formula  space group  case  method  result
Ca1 Ni5 Zn7  No. 44  -  DFT-r2SCAN  colour CIELAB (L*) 81; colour CIELAB (a*) 2; colour CIELAB (b*) 5; colour CIELAB (C*) 5
marcasite-type CoAs2(010) surface  -  terminated by As over Co  DFT-r2SCAN  work function 4.99 eV
IrAsP  P21/c  electrons  HSE06 with spin–orbit coupling  Seebeck coefficient at 900 K (doping 1e+18 per cm³) -696 μV/K; Seebeck coefficient at 900 K (doping 1e+19 per cm³) -506 μV/K; Seebeck coefficient at 900 K (doping 1e+20 per cm³) -314 μV/K; Seebeck coefficient at 900 K (doping 1e+21 per cm³) -162 μV/K
La2Mg4CoRh  Amm2  -  DFT-r2SCAN  field gradient Vzz (Co) -4.38 ×10²¹ V/m²; field gradient's asymmetry (Co) 0.47; quadrupole coupling size (Co) 44.5 MHz; highest NQR line (Co) 9.31 MHz; field gradient Vzz (Rh) 10.9 ×10²¹ V/m²; field gradient's asymmetry (Rh) 0.95